Simulation summary

## MoO₂(101) (P4₂/mnm)/ScPtSb(110) (F-43m)
r²SCAN+rVV10 results
remark: this method failed a lab check: work of separation
ideal work of separation: 1.79 J m-2

## P63/mmc Na3As(0001) on R-3m Sb2Te3(0001)
r²SCAN+rVV10 results
ideal work of separation: 0.45 J m-2
closest atomic contact across the interface: 3.18 Å
dipole-induced potential shift at the interface: -1.59 eV

## CuAlO₂(01-12) (R-3m)/BaGeO₃(001) (P2₁2₁2₁)
r²SCAN+rVV10 results
ideal work of separation: 1.20 J m-2
closest atomic contact across the interface: 1.88 Å
dipole-induced potential shift at the interface: 2.23 eV

## P21/m MoTe2(001) on P4/mmm TiAlN2(001) [rock salt (100)]
r²SCAN+rVV10 results
ideal work of separation: 1.08 J m-2
closest atomic contact across the interface: 2.78 Å
contact potential difference (CPD): 3.03 eV

## Fm-3m Au(111) on Fd-3m La2Zr2O7(110)
r²SCAN+rVV10 results
remark: this method failed a lab check: work of separation
ideal work of separation: 0.62 J m-2

## Ir₂P(100) (Fm-3m)/In₄Se₃(100) (Pnnm)
r²SCAN+rVV10 results
remark: this method failed a lab check: work of separation
ideal work of separation: 2.74 J m-2

## Pnma Co2Si(101) on P63/mmc BN(0001)
r²SCAN+rVV10 results
remark: this method failed a lab check: work of separation
ideal work of separation: 0.587 J m-2

## Cmcm TiSi2(001) on I-42d CdGeAs2(110)
r²SCAN+rVV10 results
remark: this method failed a lab check: work of separation
ideal work of separation: 1.42 J m-2

## Ibam Ba2ZnAs2(110) on Pmc21 AlInN2(100) [wurtzite (11-20)]
r²SCAN+rVV10 results
ideal work of separation: 0.919 J m-2
closest atomic contact across the interface: 2.58 Å
dipole-induced potential shift at the interface: -1.69 eV

## Ti₅Si₃(10-10) (P6₃/mcm)/Nb(100) (Im-3m)
r²SCAN+rVV10 results
ideal work of separation: 4.25 J m-2
closest atomic contact across the interface: 2.47 Å
contact potential difference (CPD): 0.347 eV

## Cd(0001)/ZrO₂(110) (polar orthorhombic hafnia type) stack
r²SCAN+rVV10 results
remark: this method failed a lab check: a work of adhesion's change between two substrates
ideal work of separation: 0.79 J m-2
work of adhesion Wad (at most 2γ_metal): 0.79 J m-2
equilibrium contact angle: 44 °

## Co₂FeSi(100) (Fm-3m)/KH(100) (Fm-3m)
r²SCAN+rVV10 results
remark: this method failed a lab check: work of separation
ideal work of separation: 0.90 J m-2

## V(110) (Im-3m)/Ba₂TiO₄(10-1) (P2₁/c)
r²SCAN+rVV10 results
remark: this method failed a lab check: work of separation
ideal work of separation: 1.82 J m-2

## Fm-3m Co2MnSi(111) on C2/m Ni3Sn4(20-1)
r²SCAN+rVV10 results
ideal work of separation: 3.68 J m-2
closest atomic contact across the interface: 2.35 Å
contact potential difference (CPD): -0.397 eV

## Li₂S(111) (Fm-3m)/BaTiO₃(100) (P4mm), coincidence cell 3
r²SCAN+rVV10 results
ideal work of separation: 0.820 J m-2
closest atomic contact across the interface: 1.93 Å
dipole-induced potential shift at the interface: -1.08 eV

## TiH₂(101) (I4/mmm)/LaS(100) (Fm-3m)
r²SCAN+rVV10 results
ideal work of separation: 1.14 J m-2
closest atomic contact across the interface: 2.36 Å
contact potential difference (CPD): 2.04 eV